Calculated properties

GGA-PBEsol gives ordered Hg$_{0.375}$Zn$_{0.625}$S$_{0.625}$Se$_{0.375}$ (P3m1, no. 156) (-1% biaxial strain in the (0001) plane) an elastic strain energy of 1.610 meV per atom and a ⟨σ$_{∥}$⟩ (tension positive) of -1.082 GPa.
GGA-PBEsol gives HfSn$_{2}$PtS$_{8}$ (C2/m, no. 12) (-1.5% biaxial strain in the (100) plane) an elastic strain energy of 2.228 meV per atom and a ⟨σ$_{∥}$⟩ (tension positive) of -1.112 GPa.
PET-OMAD-S (machine-learned potential) predicts that AgAuZnSiS4 (I-4) (+2% biaxial strain in the (001) plane) has an elastic strain energy of 3.399 meV per atom and a ⟨σ$_{∥}$⟩ (tension positive) of 1.308 GPa.
DFT-LDA predicts that ordered CdSe$_{0.5}$Te$_{0.5}$ (P$\bar{4}$m2, no. 115) (-2.25% uniaxial strain along [001]) has an elastic strain energy of 1.218 meV per atom and a uniaxial stress (tension positive) of -0.559 GPa.
SevenNet-0 (machine-learned potential) gives SrSbVO$_{5}$ (P$\bar{1}$, no. 2) (-1% biaxial strain in the (100) plane) an elastic strain energy of 0.575 meV per atom and a ⟨σ$_{∥}$⟩ (tension positive) of -0.577 GPa.
Stillinger-Weber (force field) gives Cd$_{2}$HgS$_{2}$Te (Imm2, no. 44) (+3% biaxial strain in the (010) plane) an elastic strain energy of 14.47 meV per atom and a ⟨σ$_{∥}$⟩ (tension positive) of 2.742 GPa.
optB88-vdW predicts that ZnCd2C3N6 (C2/m) (-1% biaxial strain in the (010) plane) has an elastic strain energy of 1.690 meV per atom and a ⟨σ$_{∥}$⟩ (tension positive) of -2.145 GPa.
MACE-MPA-0 (machine-learned potential) predicts that SrZrSb (I4/mmm, no. 139) (+2.4% biaxial strain in the (001) plane) has an elastic strain energy of 9.404 meV per atom and a ⟨σ$_{∥}$⟩ (tension positive) of 2.068 GPa.
PET-OMAD-S (machine-learned potential) gives ordered PbS$_{0.4}$Se$_{0.6}$ (I4/mmm, no. 139) (-1.5% biaxial strain in the (001) plane) an elastic strain energy of 5.590 meV per atom and a ⟨σ$_{∥}$⟩ (tension positive) of -2.280 GPa.
PET-OMAD-S (machine-learned potential) predicts that HfPtNi$_{4}$ (F$\bar{4}$3m, no. 216) (+1.12% shear strain between [001] and [110]) has an elastic strain energy of 0.474 meV per atom and a τ of 1.139 GPa.
PET-OMAD-S (machine-learned potential) predicts that MoPt2-type WPt$_{2}$ (+1% biaxial strain in the (001) plane) has an elastic strain energy of 5.330 meV per atom and a ⟨σ$_{∥}$⟩ (tension positive) of 5.589 GPa.
DFT-LDA predicts that MgZnCuInS$_{4}$ (I$\bar{4}$, no. 82) (+2.25% shear strain between [001] and [110]) has an elastic strain energy of 1.309 meV per atom and a τ of 0.909 GPa.
EAM (force field) gives Ni2AgCu5 (Pmm2) (-3% uniaxial strain along [100]) an elastic strain energy of 4.070 meV per atom and a uniaxial stress (tension positive) of -3.888 GPa.
GGA-PBEsol gives Mg$_{6}$Si$_{2}$NF (Fm$\bar{3}$m, no. 225) (-1.6% biaxial strain in the (111) plane) an elastic strain energy of 3.867 meV per atom and a ⟨σ$_{∥}$⟩ (tension positive) of -2.557 GPa.
Tersoff (force field) predicts that BeO (I4/m, no. 87) (+1.5% biaxial strain in the (001) plane) has an elastic strain energy of 4.709 meV per atom and a ⟨σ$_{∥}$⟩ (tension positive) of 5.081 GPa.
EAM (force field) predicts that TiTa4 (R-3m) (-1.2% biaxial strain in the (0001) plane) has an elastic strain energy of 4.939 meV per atom and a ⟨σ$_{∥}$⟩ (tension positive) of -3.723 GPa.